| Compound | Symmetry | System | Functional | Remark | Result |
|---|---|---|---|---|---|
| rock-salt PbSe | Fm-3m | Pd substituting for Pb, 1 in 16 | DFT (PBEsol) | doubtful: the moment doesn't fit the electron count, so bands are partly filled on this k-mesh | net spin magnetisation per cell 0.508 μB; largest local magnetic moment (spin contribution) 0.169 μB |
| trigonal MgZn₃Se₂Te₂ | P3m1 | Sb_Zn center (next to 1 Se and 3 Te), 1-in-12 replacement | DFT-LDA | doubtful | net spin magnetisation per cell 0.444 μB; largest local magnetic moment (spin contribution) 0.267 μB |
| zircon-type GdVO₄ | - | Lu_Gd center, 1-in-6 replacement | PBEsol+SOC | doubtful | net spin magnetisation per cell 34.77 μB; largest local magnetic moment (spin contribution) 6.742 μB; magnitude of the largest atomic orbital magnetic moment 0.013 μB |
| RuAl2 | I4/mmm | Bi substituting for Al, 1 in 18 | DFT (r2SCAN) | doubtful | net spin magnetisation per cell 2.002 μB; largest local magnetic moment (spin contribution) 0.278 μB |